Simulation summary

| compound | symmetry | method | remark | result |
|---|---|---|---|---|
| NaCdPS4 | I-4, #82 | r2SCAN | - | unit cell volume (Z = 2) 372.6 Å³ |
| Ba3InS4Cl | I4/mcm, #140 | vdW-DF-cx | - | unit cell volume (Z = 4) 981.0 Å³ |
| C15H11I2MnN3 | C2/c, #15 | r2SCAN+rVV10 | - | cell volume 1556 Å³; number of formula units Z 4 |
| Pb2ZrTiO6 | R3m, #160 | PW91 | - | volume of the unit cell (hexagonal axes, 30 atoms) 415.0 Å³ |
| Ca3Fe2Ir2O12 | P1, #1 | r2SCAN+rVV10 | - | cell volume 217.4 Å³; number of atoms in the cell 19; volume per atom 11.44 Å³ |
| SiO2 | Pna21 | Tersoff (force field) | - | unit cell volume (12 atoms) 189.1 Å³ |
| Hf2V3Ga | P63/mmc, #194 | r2SCAN | - | unit-cell volume 200.8 Å³; number of formula units Z 2 |
| KCuZrSe3 | Cmcm, #63 | HSE06 | - | conventional cell volume (Z = 4) 589.7 Å³ |
| CdZr3N | Pmmm, #47 | GAM | - | unit cell volume 95.57 Å³; number of atoms in the cell 5; volume per atom 19.11 Å³ |
| V2Mn6Ru16CuAl6Si | Fm-3m, #225 | r2SCAN | - | cell volume V (128 atoms) 1672 Å³ |
| monoclinic Cu2GeS3 | - | r2SCAN+D3(BJ)-ATM | - | volume of the conventional unit cell (24 atoms) 433.1 Å³ |
| Sc3Cu2 | P4/mmm, #123 | PET-OMat-S (machine-learned potential) | - | unit cell volume (10 atoms) 187.1 Å³ |
| zinc-blende BeS | F-43m | PET-OMAD-S (machine-learned potential) | - | volume of the unit cell 113.4 Å³; number of atoms in the cell 8 |
| WMoS4 | Cm, #8 | GFN1-xTB (tight binding) | - | unit-cell volume 412.4 Å³; number of formula units Z 4; volume per atom 17.18 Å³ |
| RbCu3O2 | P-3m1, #164 | r2SCAN+U | - | cell volume 115.8 Å³; number of atoms in the cell 6 |
| B2 CsCl | - | vdW-DF-cx | - | volume of the unit cell 67.92 Å³; number of formula units Z 1; volume per atom 33.96 Å³ |
| YScCu2O4 | C2/m, #12 | r2SCAN | - | unit cell volume (16 atoms) 225.8 Å³ |
| Ga6P2AsSb3 | P3m1, #156 | r2SCAN | - | volume of the unit cell 298.9 Å³; number of atoms in the cell 12; volume per atom 24.91 Å³ |
| RbScO2 | P63/mmc, #194 | r2SCAN+rVV10 | - | unit-cell volume (8 atoms) 115.6 Å³ |
| SrMn2Sb2 | P-3m1, #164 | HSE12s | not the ground state; doubtful: it relaxed to a cell whose proportions differ from the given one's by over 8% | unit cell volume 149.8 Å³; number of atoms in the cell 5 |
| CdHgZn2TeSe3 | Pm, #6 | Stillinger-Weber (force field) | - | conventional cell volume (8 atoms) 212.0 Å³ |
| BaNb7O9 | P4/mmm, #123 | r2SCAN | - | cell volume 219.6 Å³; number of atoms in the cell 17 |
| LaYTa2O8 | C2, #5 | PBE | - | conventional cell volume (Z = 2) 320.4 Å³ |
| Sc8As4SbPSe2 | C2/m, #12 | PBEsol | - | unit cell volume 646.0 Å³; number of formula units Z 2; volume per atom 20.19 Å³ |